Simulation summary

compound, system, method, remark, result, experimental value
Pm-3m NdHg(110) on F-43m AlSb(110), -, r2SCAN+rVV10 with HSE06 band edges, this method failed a lab check: a barrier's change between two metals on one substrate; 4f levels left out, electron Schottky barrier 0.73 eV; hole Schottky barrier 0.82 eV, -
hexagonal Co (0001)/hexagonal MoTe2 (0001) Schottky contact, -, r2SCAN+rVV10 with HSE06 band edges, this method failed a lab check: a barrier's change between two metals on one substrate, electron Schottky barrier 0.42 eV; hole Schottky barrier 0.79 eV, -
Mo on a c-BN (001) substrate, -, r2SCAN with HSE06 band edges, this method failed its lab check, electron Schottky barrier 3.36 eV; hole Schottky barrier 2.43 eV, -
Fm-3m Al(110) on F-43m SiGe(110), -, r2SCAN+rVV10 with HSE06 band edges, this method failed a lab check: a barrier's change between two metals on one substrate, electron Schottky barrier 0.846 eV; hole Schottky barrier 0.162 eV, -
a-Al0.9Sn0.1O0.94N0.4/GaN heterojunction, -, r2SCAN with hybrid band edges, a learned potential made the glass; this method failed a lab check: barrier for electrons, conduction band discontinuity (barrier for electrons) 0.675 eV, -
a-Ta0.9Be0.1O2.01N0.22/monolayer WSe2 heterojunction, -, r2SCAN with hybrid band edges, a learned potential made the glass; this method failed its lab check, conduction band discontinuity (barrier for electrons) 0.131 eV; valence band discontinuity (barrier for holes) 2.779 eV, -
ZrSi on Ge(111), -, r2SCAN with HSE06 band edges, -, electron Schottky barrier 0.495 eV; hole Schottky barrier 0.157 eV, -
monoclinic MoO2 (10-1)/orthorhombic AlGaN2 (100) [wurtzite (11-20)] Schottky contact, -, r2SCAN+rVV10 with HSE06 band edges, this method failed a lab check: a barrier's change between two metals on one substrate, electron Schottky barrier 2.35 eV; hole Schottky barrier 2.04 eV, -
Tb on a GaN (0001) substrate, -, r2SCAN with HSE06 band edges, this method failed its lab check; 4f levels left out, electron Schottky barrier 1.04 eV; hole Schottky barrier 2.11 eV, -
"Y3Si5 on a Si (110) substrate, with interfacial Al", -, r2SCAN with HSE06 band edges, this method failed its lab check, electron Schottky barrier 0.54 eV; hole Schottky barrier 0.58 eV, -
rhombohedral perovskite-structured LaAlO3 (10−10)–AgMg (110) interface, -, r2SCAN+rVV10 with HSE06 band edges, -, electron Schottky barrier 1.33 eV, -
ZrO2 (100) (polar orthorhombic hafnia type)–Au (111) interface, -, r2SCAN+rVV10 with HSE06 band edges, -, electron Schottky barrier 1.77 eV, "Au on ZrO2: Schottky barrier for electrons 3.5 eV (ALD film on (100) Si, internal photoemission)"
cubic VN (100)/hexagonal CuScO2 (10-10) Schottky contact, -, r2SCAN+rVV10 with HSE06 band edges, this method failed a lab check: a barrier's change between two metals on one substrate, electron Schottky barrier 1.67 eV; hole Schottky barrier 1.98 eV, -
"rhombohedral LiPb (11-20)/B1 LiF (100) Schottky contact, lattice match 2", -, r2SCAN+rVV10 with HSE06 band edges, this method failed a lab check: a barrier's change between two metals on one substrate, electron Schottky barrier 5.33 eV; hole Schottky barrier 6.52 eV, -
VN on a diamond (111) substrate, -, r2SCAN with HSE06 band edges, this method failed its lab check, electron Schottky barrier 4.29 eV; hole Schottky barrier 1.00 eV, -
orthorhombic YGe (001)/hexagonal AlN (10-10) Schottky contact, -, r2SCAN+rVV10 with HSE06 band edges, this method failed a lab check: a barrier's change between two metals on one substrate, electron Schottky barrier 2.55 eV; hole Schottky barrier 3.10 eV, -
YIr2 on ZnO(0001), -, r2SCAN with HSE06 band edges, this method failed its lab check, electron Schottky barrier 0.49 eV; hole Schottky barrier 2.01 eV, -
rhombohedral Zr3O (0001)/orthorhombic ScAlO3 (110) Schottky contact, -, r2SCAN+rVV10 with HSE06 band edges, this method failed a lab check: a barrier's change between two metals on one substrate, electron Schottky barrier 2.04 eV; hole Schottky barrier 4.49 eV, -
hexagonal Co (10-10)/orthorhombic YCuS2 (100) Schottky contact, -, r2SCAN+rVV10 with HSE06 band edges, this method failed a lab check: a barrier's change between two metals on one substrate, electron Schottky barrier 1.03 eV; hole Schottky barrier 1.62 eV, -
I4/mmm Hf3Te2(001) on Fm-3m MgO(100), -, r2SCAN+rVV10 with HSE06 band edges, this method failed a lab check: a barrier's change between two metals on one substrate, electron Schottky barrier 4.55 eV; hole Schottky barrier 2.14 eV, -
P-62m Pd2Si(10-10) on P-3m1 SrZn2As2(0001), -, r2SCAN+rVV10 with HSE06 band edges, this method failed a lab check: a barrier's change between two metals on one substrate, electron Schottky barrier 0.76 eV; hole Schottky barrier 0.33 eV, -
TiRu on an α-Ga2O3 (11-20) substrate, -, r2SCAN with HSE06 band edges, this method failed its lab check, electron Schottky barrier 0.34 eV; hole Schottky barrier 4.28 eV, -
molybdenum substitution for cobalt at the CoSi2(001)/Si(001) interface with half an atomic plane of Co, impurity sheet density 1.69×10¹⁴ cm⁻², HSE06 hybrid DFT, another sort of site lies lower; a lone dopant may differ; an idealized interface; the same calculation in r2SCAN failed its lab check, "barrier height for electrons (ΦB,n) 0.61 eV; p-type SBH 0.55 eV", -
In on a GaAs (100) substrate, -, r2SCAN with HSE06 band edges, this method failed a lab check: a barrier's change between two contacts on one III–V crystal; this method failed a lab check: a barrier's change between two nitrides or other such compounds on Si or Ge, electron Schottky barrier 0.85 eV; hole Schottky barrier 0.38 eV, "In on GaAs: Schottky barrier for electrons 0.83 eV (300 K, n-type), Schottky barrier for holes 0.55 eV (single crystal, (110) face, in situ cleaved, p-type, UPS)"